Computed values

Within HSE06, Ni5GaP (nickel gallium phosphide) (space group P4/mmm) (-0.8% (100) biaxial strain) is found to have a calculated Eg of 0.00 eV.

CaTeO4 (space group I4_1/a) was studied in r2SCAN, where its modulus of rigidity (G) equals 41.2 GPa, its Young's modulus E equals 107 GPa, its Poisson ratio equals 0.29, its density equals 4.87 g cm⁻³, its bulk modulus (K) equals 85.2 GPa and its universal anisotropy equals 0.57.

Within r2SCAN, beta-NaSn is found to have a tin electric field gradient (Vzz) of -6.76 ×10²¹ V/m² and a (Vxx − Vyy)/Vzz at the Sn site of 0.63.

Rb2Bi(ClO4)5 (space group P-1) was studied in r2SCAN, where its C11 equals 19.3 GPa, its C12 equals 10.4 GPa, its C13 equals 11.3 GPa, its C22 equals 28.0 GPa, its C23 equals 10.9 GPa and its C33 equals 29.0 GPa.